Calculated properties

Task: estimate the r2SCAN result for YNi4Cu [P-6m2].
Answer: number of 4d electrons per yttrium atom in filled states 2.3, barycentre of the filled part of the Y 4d band referenced to the Fermi energy -2.90 eV, number of 3d electrons per nickel atom in filled states 8.9, barycentre of the filled part of the Ni 3d band referenced to the Fermi energy -1.93 eV, number of 3d electrons per copper atom in filled states 9.7 and barycentre of the filled part of the Cu 3d band referenced to the Fermi energy -3.42 eV

Task: estimate the r2SCAN+rVV10 result for NbWSeS3 [Pm].
Answer: V_zz(Nb) -5.83 ×10²¹ V/m², electric field gradient asymmetry η at the niobium nucleus 0.01, magnitude of the Nb quadrupole coupling constant 45.1 MHz, highest pure quadrupole resonance frequency of niobium 7.52 MHz, V_zz(W) -16.7 ×10²¹ V/m² and electric field gradient asymmetry η at the tungsten nucleus 0.06

Q: What does r2SCAN give for Nb7B4C4 [Immm]?
A: The bulk modulus B_0 is 293 GPa.

Task: estimate the r2SCAN+rVV10 result for rhombohedral barium hexafluorogermanate (11-20)/orthorhombic SrSi6N8 (100).
Answer: work of interfacial separation 1.30 J m-2, shortest interfacial contact distance 1.63 angstrom and interfacial dipole energy -1.44 eV

Task: estimate the r2SCAN+rVV10 result for C24H34CoN2O10 [P-1].
Answer: magnetic polarization J 0.059 T

Q: What does HSE06 give for Zr3WN6 [Cmc21]?
A: The total magnetic moment per atom is 0.00 μ_B/atom.

Task: estimate the r2SCAN result for Ti2Fe2Ir2InGa [P-4m2].
Answer: number of 4p electrons per gallium atom in filled states 2.6 and barycentre of the filled part of the Ga 4p band referenced to the Fermi energy -3.84 eV

Task: estimate the PBEsol result for SrPdCuGe2 [I-4m2].
Answer: mean atomic volume 18.8 Å^3/atom

Task: estimate the r2SCAN + spin-orbit coupling result for electron carriers in HgGa4P4Se [R3m].
Answer: maximum PF/τ at 300 K 16 ×10¹⁰ W/(m K² s), maximum PF/τ at 600 K 52 ×10¹⁰ W/(m K² s) and maximum PF/τ at 900 K 94 ×10¹⁰ W/(m K² s)

Q: What does r2SCAN give for Nd3NiAlS7 [P63]?
A: The V_zz(Ni) is 1.08 ×10²¹ V/m², the electric field gradient asymmetry η at the nickel nucleus is 0.00, the magnitude of the Ni quadrupole coupling constant is 4.22 MHz, the highest pure quadrupole resonance frequency of nickel is 2.11 MHz, the V_zz(Al) is -0.183 ×10²¹ V/m² and the electric field gradient asymmetry η at the aluminum nucleus is 0.00.

Task: estimate the r2SCAN+rVV10 result for LiZnH3 [P21/m].
Answer: mean atomic volume 9.8 Å^3/atom

Task: estimate the r2SCAN result for the (221) filled β-Mn-type Mo3Re2C surface.
Answer: E_surf 2.97 J m-2